amorphous Si58B33Zn9 oxide / r²SCAN with HSE06's shift (remark: a learned potential made the glass) / calculated Tauc band gap: 6.580 eV / index of refraction at 633 nm: 1.487
Al-Si-O-N glass (cation ratio Al:Si = 52:48, N/(N+O) = 0.24) / r²SCAN with HSE06's shift (remark: a learned potential made the glass) / calculated Tauc band gap: 5.535 eV / index of refraction at 633 nm: 1.715
Si-Sr-Al-O-N glass (cation ratio Si:Sr:Al = 61:21:18, N/(N+O) = 0.5) / r²SCAN with HSE06's shift (remark: a learned potential made the glass) / calculated Tauc band gap: 4.902 eV / index of refraction at 633 nm: 1.806
Si–Te–Se glass (17 at.% Si, 67 at.% Te and 16 at.% Se) / r²SCAN with HSE06's shift (remark: a learned potential made the glass; this method failed a lab check: Tauc gap, between like materials) / calculated Tauc band gap: 0.739 eV